Calculated properties

When a lead atom occupying a bismuth lattice site (PbBi) in Aurivillius-phase Bi2W2O9 (space group Pbcn, No. 60) (in the growth regime where the defect forms most readily) is calculated with r2SCAN with HSE06 band edges, the defect formation energy at mid-gap is 0.83 eV.
When an iron atom occupying a zirconium lattice site (FeZr) in Zr2N2Se (space group P6_3/mmc, No. 194) (in the growth regime where the defect forms most readily) is calculated with r2SCAN with HSE06 band edges (remark: further charges may be stable), the defect formation energy at mid-gap is 2.60 eV.
We ran r2SCAN+rVV10 with HSE06 band edges on Ce on Hf's site in HfS2 (space group P63/mmc) (in the growth that favours it most) and found that its defect formation energy at mid-gap is 1.22 eV.
We ran r2SCAN with HSE06 band edges on interstitial La in La2Zr2O7 (space group Fd-3m) (in the growth that favours it most) (remark: further charges may be stable) and found that its defect formation energy at mid-gap is 0.21 eV.
We ran r2SCAN+rVV10 with HSE06 band edges on a lithium atom occupying a calcium lattice site (LiCa) in Ca8AsP3I4 (space group R-3m, No. 166) (Wyck. 18h, x/a = 0.16, y/b = 0.84, z/c = 0.6, allowed chemical potentials that minimize the defect's E_f) (remark: further charges may be stable) and found that its defect formation energy at mid-gap is 0.58 eV.
We ran r2SCAN+rVV10 with HSE06 band edges on an oxygen atom occupying an antimony lattice site (OSb) in Ca6Sb2AsP (space group P2_1/c, No. 14) (in the growth regime where the defect forms most readily) and found that its defect formation energy at mid-gap is 2.02 eV.
When interstitial hydrogen (H_i) in ordered In0.2Al0.8Sb (space group Imm2, No. 44) (in the growth regime where the defect forms most readily) is calculated with r2SCAN+rVV10 with HSE06 band edges, the defect formation energy at mid-gap is 1.54 eV.
When a missing arsenic atom (VAs) in ordered InAs0.75P0.25 (space group P-43m, No. 215) (in the growth regime where the defect forms most readily) is calculated with r2SCAN+rVV10 with HSE06 band edges (remark: further charges may be stable), the defect formation energy at mid-gap is 1.85 eV.
When Be on B's site in wurtzite BP (space group P63mc) (in the growth that favours it most) is calculated with r2SCAN with HSE06 band edges, the defect formation energy at mid-gap is 0.65 eV.
We ran r2SCAN with HSE06 band edges on a missing oxygen atom (VO) in CuNbO3 (space group C2/m, No. 12) (4i, frac. coords. 0.13 0 0.44, growth conditions minimizing the defect's E_form) (remark: further charges may be stable) and found that its defect formation energy at mid-gap is 2.61 eV.
When a silicon atom occupying a gallium lattice site (SiGa) in AgCuInGaTe4 (space group I-4, No. 82) (in the growth regime where the defect forms most readily) is calculated with r2SCAN+rVV10 with HSE06 band edges, the defect formation energy at mid-gap is 0.59 eV.
We ran r2SCAN+rVV10 with HSE06 band edges on a missing oxygen atom (VO) in In2MoO4(TeO3)2 (space group P2_1/c, No. 14) (4e (0.39, 0.58, 1.0), under optimal growth conditions for forming this defect) (remark: further charges may be stable) and found that its defect formation energy at mid-gap is 0.92 eV.
When a missing calcium atom (VCa) in SrCa2BiN (space group P4/mmm, No. 123) (in the growth regime where the defect forms most readily) is calculated with r2SCAN+rVV10 with HSE06 band edges, the defect formation energy at mid-gap is 1.57 eV.
We ran r2SCAN+rVV10 with HSE06 band edges on Mg on Cu's site in chalcostibite CuSbS2 (space group Pnma) (in the growth that favours it most) and found that its defect formation energy at mid-gap is 0.80 eV.
We ran r2SCAN with HSE06 band edges on interstitial H in Ca2CuZn2P3 (space group P63/mmc) (in the growth that favours it most) and found that its defect formation energy at mid-gap is 1.09 eV.
We ran r2SCAN+rVV10 with HSE06 band edges on Cd vacancy in MgHgCd2S4 (space group I-42m) (in the growth that favours it most) and found that its defect formation energy at mid-gap is 2.27 eV.